formula & space group & system & lab value & functional & remark & result \\
\hline
RbCdRhF₆ & Imma, #74 & - & - & HSE06 & - & calculated band gap 3.41 eV \\
MnWO4 & P2/c & - & formation enthalpy = -1305.4 kJ/mol (298 K) & r²SCAN+U & - & formation energy -2.25 eV per atom \\
MnCdSe₂ & P-3m1, #164 & 1 + 1 superlattice & - & WC & - & magnetic moment 1.24 μB per atom \\
gillespite-type BaCrSi₄O₁₀ & - & - & - & r²SCAN+U & - & formation energy -3.05 eV per atom \\
CsZn₂(BO₃)Cl₂ & R32, #155 & - & - & HSE06 & - & calculated band gap 5.57 eV \\
LiCoGe & P4/nmm, #129 & - & - & r2SCAN & - & wavelength (dip in reflectance) 460 nm; reflectance (dip in reflectance) 42 % \\
Mn₂Co₂RhPtAl₂ & P-4m2, #115 & - & - & r2SCAN & - & reflectance (450 nm) 47 %; reflectance (550 nm) 48 %; reflectance (633 nm) 45 %; reflectance (650 nm) 45 % \\
non-crystalline GeO₂ & - & lithium at an interstitial site (Liᵢ) & - & HSE06 & this method missed its lab check; a learned potential made the glass & standard deviation over sites of the vertical level above valence band (charge 0 to +1) 0.38 eV \\
Sc₆Ni₅Ru (010) & Cmmm, #65 & - & - & r2SCAN & on (010), S nearest to Ni and Sc, H to Ni & barrier to splitting adsorbed H2S in r2SCAN 0.25 eV \\
SrIrIn4 & Pmma & - & - & r2SCAN & metallic, and in good metals electrons carry most of the heat & bulk over shear modulus 1.69; longitudinal sound speed 3.74 km/s; transverse sound speed 2.15 km/s; mean sound speed 2.39 km/s; Debye temperature 246 K; minimum lattice thermal conductivity 0.53 W/(m K) \\
MgGa2Se2S2 & R-3m & - & - & r²SCAN+rVV10 shifted to the HSE06 gap & - & calculated onset above band gap 0.62 eV; onset of direct absorption at 10 per μm 3.67 eV; direct absorption at 589 nm 0.00 per μm; efficiency of an ideal solar cell 0.5 μm thick by direct absorption 9.0 % \\
Ba₂CaAu₄Sn₃ & P-4m2, #115 & - & - & r2SCAN & - & electrons per atom (filled shells, Sn 5p) 3.4; band centre from the Fermi level (filled shells, Sn 5p) -2.55 eV \\
BaCa(CO3)2 & P21/m & electrons & - & r²SCAN+SOC & - & Seebeck coefficient at 300 K (doping 1e+18 per cm³) -597 μV/K; Seebeck coefficient at 300 K (doping 1e+19 per cm³) -400 μV/K; Seebeck coefficient at 300 K (doping 1e+20 per cm³) -215 μV/K; Seebeck coefficient at 300 K (doping 1e+21 per cm³) -78 μV/K \\
LiP & P21/c & - & - & r2SCAN & - & electron Frohlich coupling 0.666; electron polaron binding 27 meV; electron polaron mass 0.56 m_e; hole Frohlich coupling 0.763; hole polaron binding 30 meV; hole polaron mass 0.68 m_e \\
Gd2HfO5 & Pnma & at 300 K & - & r2SCAN & - & lattice thermal conductivity within one 100 nm grain (a) 2.5 W/(m K); lattice thermal conductivity within one 100 nm grain (b) 5.6 W/(m K); lattice thermal conductivity within one 100 nm grain (c) 2.5 W/(m K) \\
Ca₄N₂ClF & R-3m, #166 & - & - & r2SCAN & - & density 2.95 g/cm³; energy above competing phases 6 meV/atom; cohesive energy 4.55 eV/atom \\